First-principles data

| Formula | Symmetry | Theory | Unit cell volume (Z = 2) [Å³] |
|---|---|---|---|
| CoAlGe | #129 | r²SCAN | 87.34 |